At the r2SCAN+U level, Ge$_2$Li$_{24}$Ni$_9$O$_{25}$ in #162 shows an average volume per atom of 9.5 Å³ per atom.
At the r²SCAN level, K$_3$S$_8$Sc$_3$Sn in #166 shows an average volume per atom of 24.5 Å³ per atom.
At the SevenNet-l3i5 (machine-learned potential) level, AgCo$_2$In$_4$Ti$_4$ in #10 (-1.2% biaxial strain in the (001) plane) shows an average volume per atom of 17.8 Å³ per atom.
According to r²SCAN, AgPN2 in I-42d has an average volume per atom of 11.0 Å³ per atom.
According to DFT-LDA, HfMn$_2$P$_2$ in #139 has an average volume per atom of 12.5 Å³ per atom.
At the SevenNet-0 (machine-learned potential) level, AlBiF$_6$ in #148 shows an average volume per atom of 15.8 Å³ per atom.
According to r²SCAN, YMgPdAu in F-43m has an average volume per atom of 19.7 Å³ per atom.
At the GGA-PBEsol level, GeLa$_3$Zn$_2$ in #123 shows an average volume per atom of 25.1 Å³ per atom.